Simulation summary

bismuth gallium chromium oxide Bi2Ga2Cr2O9 (Pbam, no. 55)
functional: r²SCAN+U
Ga 4p electron count per atom (filled states): 0.8
VBM-referenced center of mass of the occupied Ga 4p partial DOS: -4.47 eV
Cr 3d electron count per atom (filled states): 4.1
VBM-referenced center of mass of the occupied Cr 3d partial DOS: -2.27 eV
O 2p electron count per atom (filled states): 5.0
VBM-referenced center of mass of the occupied O 2p partial DOS: -3.51 eV